According to r2SCAN+rVV10, trigonal Rb$_3$Mg$_2$SnBr$_9$ (P-3m1, #164) has a heat of formation of -1.6 eV/atom.

According to r2SCAN with HSE06 band edges, a H interstitial defect (H$_{i}$) in monoclinic Hg$_2$P$_3$Cl (C2/c, #15) (in the growth that favours it most) has a defect formation energy at mid-gap of 0.99 eV.

At the r2SCAN+rVV10 level, orthorhombic KAg$_2$TaSe$_4$ (Ama2, #40) shows a calculated smallest direct gap of 1.88 eV and a bandgap calculated with spin–orbit coupling (SOC) of 1.85 eV.

According to DFT-HSE06, a Si atom occupying a B lattice site (Si$_{B}$) in rhombohedral K$_2$Zr(BO$_3$)$_2$ (R-3m, #166) has an ε(+1/-1) − E$_v$ of 3.15 eV and an E$_c$ − ε(+1/-1) of 2.15 eV.

According to DFT-r2SCAN, orthorhombic Ca$_4$CuGa$_3$ (Pmm2, #25) has a DOS at E$_F$ of 0.56 per eV per atom.

According to r2SCAN+rVV10, amorphous Hf58Sc23Al19 oxide (remark: a learned potential made the glass) has a material density of 7.26 g cm⁻³.

At the DFT-r2SCAN level, a Zn atom occupying a Cu lattice site (Zn$_{Cu}$) in tetragonal BeCu$_2$SiTe$_4$ (I-42m, #121) (1 in 8) shows a lattice parameter a of 5.864 Å, a cell length c of 11.86 Å, a mean dopant–neighbour distance over the 4 closest atoms of 2.622 Å and a ΔV$_{atom}$/V$_{atom}$ of 1.492 %.

At the DFT-r2SCAN level, tetragonal Y$_2$Ni$_4$IrGa$_3$ (P-4m2, #115) shows a DOS at E$_F$ of 0.77 per eV per atom.

At the r2SCANh level, rhombohedral Cu$_3$SiSe$_3$ (R-3, #148) (remark: without LO-TO splitting) shows a maximum zone-center phonon frequency (no LO-TO splitting) of 482 cm-1.

According to vdW-DF2, the (010) surface of Fe5Ni (C2/m) (14.6 Å film) (remark: not the ground state) has a DOS near E$_F$ (about ±0.2 eV) of 1.703 states/eV per atom, a DOS spin polarization near E$_F$ of 0.82 % and a largest single-site spin moment (m$_{max}$) of 2.618 Bohr magnetons.

According to r2SCAN+rVV10, Ni(001) on top of HfSiO$_4$(100) has an interface distance d$_{int}$ of 1.65 Å.

According to DFT-r2SCAN, hexagonal Ta$_2$S$_3$ (P6$_3$22, #182) has a single-axis rms displacement u$_{rms}$ (Ta, 298 K) of 0.056 Å and a single-axis rms displacement u$_{rms}$ (S, 298 K) of 0.065 Å.

At the DFT-r2SCAN level, Ba4CdIn (P4/mmm) shows an unscreened Drude plasma frequency ħω_p of 2.64 eV, a minimum unscreened plasma energy over polarizations of 1.29 eV, a lowest plasmon energy ħω_pl of 7.83 eV, a plasmonic figure of merit −ε′/ε″ at 633 nm of 0.62, a total solar absorptance of an opaque surface of 44 % and a visible light transmittance of a 10 nm film of 50 %.

At the DFT-r2SCAN level, orthorhombic Ba$_5$Sb$_2$O$_{10}$ (Cmc2$_1$, #36) shows a powder SHG coefficient of 0.95 pm/V, a maximum SHG coefficient d for parallel pump and harmonic polarizations of 1.51 pm/V and a Miller's delta of 0.045 pm/V.

At the DFT-r2SCAN level, MgCd3SeS3 (R3m) shows a static relative permittivity of 8.

According to r2SCAN+D3(BJ), a Te atom occupying a S lattice site (Te$_{S}$) (5-fold site) in triclinic Sc$_3$S$_4$ (P-1, #2) (1 in 16) (remark: doubtful: it includes the strain energy of another functional's geometry) has a substitution energy of 2.1 eV.

At the DFT-r2SCAN level, Y3Au4Ge4 (Immm) shows a 4d-projected electron count per Y site in the occupied bands of 2.1, an Y 4d-band center vs. E$_F$ (occupied states) of -2.93 eV, a 5d-projected electron count per Au site in the occupied bands of 9.6, an Au 5d-band center vs. E$_F$ (occupied states) of -5.42 eV, a 4s-projected electron count per Ge site in the occupied bands of 1.4 and a Ge 4s-band center vs. E$_F$ (occupied states) of -9.22 eV.

At the DFT-r2SCAN level, tetragonal LaYAuZn (P4mm, #99) shows a R at λ = 450 nm of 57 %, a R at λ = 550 nm of 52 %, a R at λ = 633 nm of 56 % and a R at λ = 650 nm of 56 %.

At the DFT-HSE06 level, monoclinic Na$_3$MoF$_6$ (P2$_1$/c, #14) shows a largest magnitude of the magnetisation integrated over one Mo-centred atomic sphere of 1.74 Bohr magnetons.

According to DFT-r2SCAN, orthorhombic Nb$_5$Co (Cmmm, #65) has a lattice parameter a of 4.571 Å, a unit cell dimension b of 13.43 Å, a cell length c of 3.248 Å, a D$_{calc}$ of 8.722 g cm⁻³, an avg. NN distance r$_{NN}$ of 2.711 Å and a shortest interatomic distance d$_{min}$ of 2.690 Å.

At the DFT-r2SCAN level, Co2Al3 (I4/mmm) shows a compression modulus of 161 GPa.

According to DFT-r2SCAN, rhombohedral Bi$_6$ZrO$_{12}$ (R-3, #148) (remark: has imaginary modes; without LO-TO splitting) has a maximum zone-center phonon frequency (no LO-TO splitting) of 672 cm-1.

According to r2SCANh, Na4SiO4 (P-1) has a calculated energy gap of 4.8 eV.

According to DFT-r2SCAN, triclinic Lu$_3$CuO$_6$ (P-1, #2) (+3% uniaxial strain along [010]) has a lattice parameter a of 3.439 Å, a unit cell dimension b of 5.491 Å, a cell length c of 6.760 Å, a D$_{calc}$ of 9.120 g cm⁻³, an avg. NN distance r$_{NN}$ of 2.037 Å and a shortest Cu–neighbor distance in the first coordination shell of 1.848 Å.